Computed values

Task: estimate the DFT (PBEsol) result for MoPt (space group Pmma).
Answer: frequency of the lowest Γ-point optical mode (negative values denote imaginary frequencies) 97.39 1/cm, mean linear expansion coefficient α at room temperature 6.528 ×10⁻⁶ K⁻¹, heat-capacity-weighted average of the mode Grüneisen parameters at room temperature 2.237, heat capacity C_p at room temperature 48.70 J/(mol K) and absolute entropy at 298.15 K 65.24 J/(mol K)

Q: What does PET-OMAD-S (machine-learned potential) give for ZnGeN2 (space group R3m)?
A: The absolute entropy at 298.15 K is 73.32 J/(mol K).

Task: estimate the PBEsol, quasi-harmonic to first order, at constant pressure, with the electrons' part, if any result for LaCu3Mn4O12 (space group Im-3).
Answer: PBEsol specific heat at constant pressure at room temperature 398 J/(mol K)

Task: estimate the r2SCAN, harmonic result for TaO(BO3) (space group Pmma).
Answer: edge wavenumber ratio ν_high/ν_low for the first gap in the r2SCAN lattice vibration spectrum (1 in the absence of a gap) 1.1, zero-point energy (ZPE) calculated with r2SCAN 96.1 meV per atom and r2SCAN phonon entropy S_ph(298 K) 97.2 J/(mol K)

Q: What does harmonic phonons (r2SCAN, with PBE+U's Born charges) give for SrVHO2 (space group P4/mmm)?
A: The r2SCAN phonon entropy S_ph(298 K) is 90.5 J/(mol K), the DFT (r2SCAN) frequency of the lowest-lying period-doubling lattice mode (imaginary taken as negative) is 109 1/cm, the r2SCAN maximum zone-center phonon frequency without the nonanalytic correction is 1427 1/cm, the centre of gravity of the r²SCAN vibrational density of states is 455 1/cm, the zero-point energy (ZPE) calculated with r2SCAN is 84.7 meV per atom and the r2SCAN most negative phonon frequency (0 if no imaginary modes) is 0 1/cm.

Task: estimate the a learned potential, harmonic, on a structure that the potential relaxed and DFT didn't result for K2FeO3 (space group P2_1/c) (element: K).
Answer: upper-to-lower edge frequency ratio of the lowest phonon band gap (machine-learning potential, 1 if no gap) 1.04, vibrational zero-point energy calculated with a machine learning force field 54.2 meV per atom, vibrational entropy at 298 K from a machine-learning potential 144.0 J/(mol K), average vibrational frequency of K from a machine-learning potential 148 1/cm and rms displacement of K along one axis at 298 K from a machine-learned potential 0.118 Å

Task: estimate the PET-OMAD-S (machine-learned potential) result for NbAs2 (space group C2/m).
Answer: frequency of the lowest Γ-point optical mode (negative values denote imaginary frequencies) 131.1 1/cm, mean linear expansion coefficient α at room temperature 8.145 ×10⁻⁶ K⁻¹, heat-capacity-weighted average of the mode Grüneisen parameters at room temperature 1.369, heat capacity C_p at room temperature 70.59 J/(mol K) and absolute entropy at 298.15 K 90.75 J/(mol K)

Q: What does PET-MAD, harmonic (on a structure that the potential relaxed and DFT didn't) give for LuBi2O4Cl (space group P4/mmm)?
A: The upper-to-lower edge frequency ratio of the lowest phonon band gap (machine-learning potential, 1 if no gap) is 1, the vibrational zero-point energy calculated with a machine learning force field is 47.0 meV per atom, the vibrational entropy at 298 K from a machine-learning potential is 224.8 J/(mol K) and the harmonic heat capacity at 298 K by a learned potential is 171.2 J/(mol K).

Q: What does DFT (PBEsol) give for AuIn2 (space group Fm-3m) (at 4 GPa)?
A: The frequency of the lowest Γ-point optical mode (negative values denote imaginary frequencies) is 130.7 1/cm, the mean linear expansion coefficient α at room temperature is 12.57 ×10⁻⁶ K⁻¹, the heat-capacity-weighted average of the mode Grüneisen parameters at room temperature is 1.924, the heat capacity C_p at room temperature is 75.24 J/(mol K) and the absolute entropy at 298.15 K is 132.96 J/(mol K).

Q: What does PBEsol, quasi-harmonic to first order, at constant pressure, with the electrons' part, if any give for Ba2Pd4GaSn (space group Pmm2)?
A: The PBEsol specific heat at constant pressure at room temperature is 199.2 J/(mol K).

Task: estimate the PET-MAD, harmonic (on a structure that the potential relaxed and DFT didn't) result for Li4BN2(N3) (space group P4/mmm).
Answer: upper-to-lower edge frequency ratio of the lowest phonon band gap (machine-learning potential, 1 if no gap) 1.55, vibrational zero-point energy calculated with a machine learning force field 98.4 meV per atom, vibrational entropy at 298 K from a machine-learning potential 154 J/(mol K) and harmonic heat capacity at 298 K by a learned potential 166 J/(mol K)

Q: What does r2SCAN, harmonic give for Co2NiBe3 (space group Cmcm) (element: Ni)?
A: The edge wavenumber ratio ν_high/ν_low for the first gap in the r2SCAN lattice vibration spectrum (1 in the absence of a gap) is 1.74, the zero-point energy (ZPE) calculated with r2SCAN is 68.6 meV per atom, the r2SCAN phonon entropy S_ph(298 K) is 100.8 J/(mol K), the centroid of the Ni-projected phonon DOS calculated with r2SCAN is 233 1/cm, the average force constant of the Ni atoms from the r2SCAN meta-GGA is 213 N/m and the 1D u_rms(Ni) at 0 K (r2SCAN) is 0.037 Å.

Q: What does PBEsol+DMFT at 600 K give for NaNi2O4 (space group C2/m) (double counting: following, kelvin: 600)?
A: The share of the density of states projected onto magnetic ions at the poorer gap edge in dynamical mean-field theory (0 if there is no gap or a wide band sets it) is 0.0 % and the electronic heat capacity coefficient by DMFT is 42.0 mJ/(mol K²).

Q: What does a learned potential, harmonic, on a structure that the potential relaxed and DFT didn't give for Sr2HfZrO6 (space group P21/c)?
A: The upper-to-lower edge frequency ratio of the lowest phonon band gap (machine-learning potential, 1 if no gap) is 1.07, the vibrational zero-point energy calculated with a machine learning force field is 57.1 meV per atom and the vibrational entropy at 298 K from a machine-learning potential is 229 J/(mol K).

Q: What does r2SCAN+rVV10, harmonic give for Cs3Li2Cl5 (space group P-4m2)?
A: The edge wavenumber ratio ν_high/ν_low for the first gap in the r2SCAN lattice vibration spectrum (1 in the absence of a gap) is 1.44, the zero-point energy (ZPE) calculated with r2SCAN is 27.1 meV per atom, the r2SCAN phonon entropy S_ph(298 K) is 404 J/(mol K) and the C_v (r2SCAN, harmonic, T = 298 K) is 235 J/(mol K).

Q: What does PBEsol, harmonic give for In2S3 (space group I41md) (element: In)?
A: The PBEsol first phonon gap edge ratio (upper/lower, 1 if gapless) is 1.08, the harmonic ZPVE at the GGA-PBEsol level is 34.6 meV per atom, the S_vib (298 K, PBEsol) is 179.5 J/(mol K), the average In vibrational frequency (PBEsol) is 120 1/cm, the indium mean force constant ⟨F⟩ calculated with PBEsol is 161 N/m and the 1D u_rms (In, 0 K, PBEsol) is 0.0474 Å.
Experimentally, In2S3 (I41/amd) has a standard entropy of 163.6 J/(mol K) (298.15 K).

Q: What does PBEsol, harmonic give for NbBeB (space group P-6m2)?
A: The PBEsol first phonon gap edge ratio (upper/lower, 1 if gapless) is 1.46, the harmonic ZPVE at the GGA-PBEsol level is 91.1 meV per atom and the S_vib (298 K, PBEsol) is 36.9 J/(mol K).

Q: What does r2SCAN, harmonic give for ScCuBe4 (space group Cmmm)?
A: The edge wavenumber ratio ν_high/ν_low for the first gap in the r2SCAN lattice vibration spectrum (1 in the absence of a gap) is 1.04, the zero-point energy (ZPE) calculated with r2SCAN is 70.7 meV per atom and the r2SCAN phonon entropy S_ph(298 K) is 98.4 J/(mol K).

Q: What does a learned potential, harmonic, at constant volume, on a structure that the potential relaxed and DFT didn't give for HfH (space group P4/nmm) (element: H)?
A: The harmonic heat capacity at 298 K by a learned potential is 27.4 J/(mol K).

Q: What does a learned potential, quasi-harmonic to first order, at constant pressure, on a structure that the potential relaxed and DFT didn't give for AgCdBr3 (space group R3c)?
A: The molar heat capacity C_p at room temperature using a machine-learning force field is 125.5 J/(mol K).

Q: What does r2SCAN, harmonic, at constant volume give for TlCu3S2 (space group P-3m1) (element: Tl)?
A: The C_v (r2SCAN, harmonic, T = 298 K) is 138.6 J/(mol K).

Q: What does PBEsol+DMFT at 600 K give for YMnBr (space group P-3m1) (double counting: following, kelvin: 600)?
A: The share of the density of states projected onto magnetic ions at the poorer gap edge in dynamical mean-field theory (0 if there is no gap or a wide band sets it) is 0.0 % and the electronic heat capacity coefficient by DMFT is 4.8 mJ/(mol K²).

Q: What does r2SCAN, harmonic, at constant volume give for ScWTcOs (space group F-43m)?
A: The C_v (r2SCAN, harmonic, T = 298 K) is 92.0 J/(mol K).

Task: estimate the a learned potential, harmonic, on a structure that the potential relaxed and DFT didn't result for K3Be2N5 (space group Aea2).
Answer: upper-to-lower edge frequency ratio of the lowest phonon band gap (machine-learning potential, 1 if no gap) 1.04, vibrational zero-point energy calculated with a machine learning force field 84.5 meV per atom and vibrational entropy at 298 K from a machine-learning potential 202 J/(mol K)

Q: What does DFT (PBEsol) give for LaRu3B2 (space group P6/mmm)?
A: The mean linear expansion coefficient α at room temperature is 8.365 ×10⁻⁶ K⁻¹, the heat-capacity-weighted average of the mode Grüneisen parameters at room temperature is 2.129, the heat capacity C_p at room temperature is 132.18 J/(mol K) and the absolute entropy at 298.15 K is 165.96 J/(mol K).

Task: estimate the PET-MAD, by thermodynamic integration result for Sc4Ir7Si6 (space group Im-3m).
Answer: uMLIP-predicted melting point 2038 K, latent heat of fusion (universal MLIP) 624 kJ/mol and relative volume change upon melting from a universal machine-learning interatomic potential 8.0 %

Q: What does PET-MAD, harmonic (on a structure that the potential relaxed and DFT didn't) give for Ag4IBr4Cl (space group Cm)?
A: The upper-to-lower edge frequency ratio of the lowest phonon band gap (machine-learning potential, 1 if no gap) is 1.89, the vibrational zero-point energy calculated with a machine learning force field is 14.6 meV per atom, the vibrational entropy at 298 K from a machine-learning potential is 541 J/(mol K) and the harmonic heat capacity at 298 K by a learned potential is 245 J/(mol K).

Q: What does PBEsol, harmonic, at constant volume give for Sc2CSb (space group P6_3/mmc)?
A: The constant-volume heat capacity at 298 K (PBEsol, harmonic approximation) is 84.8 J/(mol K).

Q: What does a learned potential, quasi-harmonic to first order, at constant pressure, on a structure that the potential relaxed and DFT didn't give for MgRuSi (space group P4/nmm)?
A: The molar heat capacity C_p at room temperature using a machine-learning force field is 67.2 J/(mol K).

Q: What does PET-OMAD-S (machine-learned potential) give for CaPd5 (space group P6/mmm)?
A: The frequency of the lowest Γ-point optical mode (negative values denote imaginary frequencies) is 59.90 1/cm, the mean linear expansion coefficient α at room temperature is 10.19 ×10⁻⁶ K⁻¹, the heat-capacity-weighted average of the mode Grüneisen parameters at room temperature is 1.811, the heat capacity C_p at room temperature is 145.14 J/(mol K) and the absolute entropy at 298.15 K is 221.58 J/(mol K).

Task: estimate the a learned potential, harmonic, at constant volume, on a structure that the potential relaxed and DFT didn't result for HgTe2O5 (space group P2_1).
Answer: harmonic heat capacity at 298 K by a learned potential 159.2 J/(mol K)

Q: What does PET-OMAD-S (machine-learned potential) give for Rb2PdC2 (space group P-3m1)?
A: The frequency of the lowest Γ-point optical mode (negative values denote imaginary frequencies) is 31.91 1/cm, the mean linear expansion coefficient α at room temperature is 21.20 ×10⁻⁶ K⁻¹, the CTE perpendicular to c at room temperature is 35.95 ×10⁻⁶ K⁻¹, the c-axis coefficient of thermal expansion (CTE) at room temperature is -8.291 ×10⁻⁶ K⁻¹, the heat-capacity-weighted average of the mode Grüneisen parameters at room temperature is 1.179 and the heat capacity C_p at room temperature is 108.40 J/(mol K).